With r²SCAN+rVV10, we obtain for Hg₃SbS₄Cl (R3m) a density of 6.18 g/cc, an energy relative to competing phases of 55 meV per atom and an energy of cohesion of 2.41 eV per atom.

With r²SCAN+rVV10, we obtain for SrCa₂Sb₂ (P3̄m1) a density of 3.80 g/cc, an energy relative to competing phases of -13 meV per atom and an energy of cohesion of 3.64 eV per atom.

Calculations on Li₃Au₄Sn (Im3̄m) with DFT-PBEsol yield a density of 11.96 g/cc and a DOS at the Fermi level of 0.25 per eV per atom.

With r²SCAN+rVV10, we obtain for Zn₁₄As₂S₁₇ (Cm) a density of 3.99 g/cc, an energy relative to competing phases of 37 meV per atom and an energy of cohesion of 3.30 eV per atom.

Calculations on SrIr₂Be₂ (I4/mmm) with DFT-PBE yield a density of 9.14 g/cc, an energy of cohesion of 5.16 eV per atom and a DOS at the Fermi level of 0.34 per eV per atom.

Calculations on LaMnGeF (P4/nmm) with r²SCAN+rVV10 yield a density of 6.42 g/cc, an energy of cohesion of 5.16 eV per atom and a DOS at the Fermi level of 0.05 per eV per atom.

Calculations on VCr₂Si₆ (I4/mmm) with DFT-PBE yield a density of 4.89 g/cc, an energy relative to competing phases of 25 meV per atom, an energy of cohesion of 4.93 eV per atom and a DOS at the Fermi level of 0.32 per eV per atom.

With DFT-r2SCAN, we obtain for BaCu₂O₄ (Cmmm) a density of 4.98 g/cc, an energy relative to competing phases of -69 meV per atom and an energy of cohesion of 4.47 eV per atom.

Calculations on vanadium(IV) oxide (Fd3̄m) with r²SCAN+U yield a density of 2.03 g/cc, an energy relative to competing phases of 125 meV per atom and a DOS at the Fermi level of 0.20 per eV per atom. When VO2 (monoclinic, P21/c) is measured, the density is 4.65 g/cm³ (X-ray density).

Calculations on RbAuCl₂ (I4/mcm) with r²SCAN+rVV10 yield a density of 5.10 g/cc and an energy of cohesion of 3.14 eV per atom.

Calculations on NiSi₄ (P3m1) with DFT-r2SCAN yield a density of 3.57 g/cc, an energy relative to competing phases of 110 meV per atom, an energy of cohesion of 4.77 eV per atom and a DOS at the Fermi level of 0.32 per eV per atom.

Calculations on LiBa₂TcO₆ (Fm3̄m) with vdW-DF-cx yield a density of 6.08 g/cc and an energy relative to competing phases of -134 meV per atom.

With DFT-r2SCAN, we obtain for PrIr2B2 (Fddd) a density of 12.00 g/cc, an energy relative to competing phases of -67 meV per atom and a DOS at the Fermi level of 0.41 per eV per atom.

Calculations on LiSc2CoSi2 (P-62m) (no spin) with DFT-r2SCAN yield a density of 3.73 g/cc, an energy of cohesion of 4.60 eV per atom and a DOS at the Fermi level of 0.443 per eV per atom.

With DFT-r2SCAN, we obtain for potassium metathiosilicate (C2/m) a density of 2.05 g/cc and an energy of cohesion of 3.84 eV per atom.

With DFT-r2SCAN, we obtain for NiFe₂TiO₆ (R3) a density of 5.21 g/cc and an energy of cohesion of 5.62 eV per atom.

With DFT-r2SCAN, we obtain for Rb₂Li₆Pd (P3̄m1) a density of 1.85 g/cc, an energy relative to competing phases of 71 meV per atom, an energy of cohesion of 1.73 eV per atom and a DOS at the Fermi level of 0.41 per eV per atom.

Calculations on Lu₂Ni₁₂P₇ (P6̄) with DFT-r2SCAN yield a density of 8.39 g/cc, an energy relative to competing phases of -8 meV per atom, an energy of cohesion of 5.00 eV per atom and a DOS at the Fermi level of 0.47 per eV per atom.

With DFT-r2SCAN, we obtain for PdInSn (R3̄m) (ISPIN = 1) a density of 8.48 g/cc, an energy of cohesion of 3.68 eV per atom and a DOS at the Fermi level of 0.352 per eV per atom.

With DFT-r2SCAN, we obtain for Rb₁₀Cd₂O₇ (P1̄) a density of 4.07 g/cc, an energy relative to competing phases of 33 meV per atom and an energy of cohesion of 2.71 eV per atom.

Calculations on BaAg₂SnS₄ (I222) with r²SCAN+rVV10 yield a density of 5.03 g/cc, an energy relative to competing phases of -30 meV per atom and an energy of cohesion of 3.97 eV per atom. In experiments on BaAg2SnS4 (I222), the density is 5.022 g/cm³ (orthorhombic, X-ray density).

With DFT-r2SCAN, we obtain for Cs₃PO₂S₂ (Pnma) a density of 3.72 g/cc, an energy relative to competing phases of 16 meV per atom and an energy of cohesion of 3.92 eV per atom.

Calculations on ThBi₄Te (P4/nmm) with vdW-DF-cx yield a density of 10.36 g/cc and a DOS at the Fermi level of 0.39 per eV per atom.

With DFT-r2SCAN, we obtain for LiAgZnS₂ (P3m1) a density of 4.62 g/cc, an energy relative to competing phases of 103 meV per atom and an energy of cohesion of 3.15 eV per atom.